Calculated properties

compound	space group	system	functional	remark	result
Mg6SeS5	No. 12	positive charge carriers (holes)	HSE06+SOC	-	peak thermoelectric power factor per relaxation time at 300 K 17 ×10¹⁰ W/(m K² s); peak thermoelectric power factor per relaxation time at 600 K 47 ×10¹⁰ W/(m K² s); peak thermoelectric power factor per relaxation time at 900 K 69 ×10¹⁰ W/(m K² s)
ordered In0.5Al0.5Sb	No. 115	n-type conduction	r2SCAN+SOC	The undoped crystal's own electrons and holes change the coefficient by 10 μV/K or more up to 10¹⁸ per cm³ at 900 K, and the second set's often at heavier doping and lower temperature too. Those values hang on the gap, and on giving electrons and holes the same relaxation time. r2SCAN usually makes a gap too narrow. HSE06 gives these bands a gap of 1.02 eV	(S²σ/τ)_max at T = 300 K subject to abs(S) ≥ 100 μV/K 6.5 ×10¹⁰ W/(m K² s); (S²σ/τ)_max at T = 600 K subject to abs(S) ≥ 100 μV/K 34 ×10¹⁰ W/(m K² s)
CdZn4Te4S	Imm2	holes	r2SCAN+SOC	-	peak thermoelectric power factor per relaxation time at 300 K 4.4 ×10¹⁰ W/(m K² s); peak thermoelectric power factor per relaxation time at 600 K 12 ×10¹⁰ W/(m K² s); peak thermoelectric power factor per relaxation time at 900 K 22 ×10¹⁰ W/(m K² s)
Ag2SnGeS4	No. 31	positive charge carriers (holes)	HSE06+SOC	-	peak thermoelectric power factor per relaxation time at 300 K 24 ×10¹⁰ W/(m K² s); peak thermoelectric power factor per relaxation time at 600 K 51 ×10¹⁰ W/(m K² s); peak thermoelectric power factor per relaxation time at 900 K 69 ×10¹⁰ W/(m K² s)